Calculated properties

Task: estimate the LAK result for Ti2S [P63/mmc].
Answer: unit cell volume 99.14 Å³ and number of atoms in the cell 6

Task: estimate the r2SCAN result for RhPt2Zn [P4/mmm].
Answer: unit-cell volume (4 atoms) 57.61 Å³

Task: estimate the PBEsol result for V7Rh [Im-3m].
Answer: unit-cell volume 206.4 Å³, number of atoms in the cell 16 and volume per atom 12.90 Å³

Q: What does vdW-DF-C09 give for ScPdP [P-62m]?
A: The cell volume is 140.1 Å³ and the number of formula units Z is 3.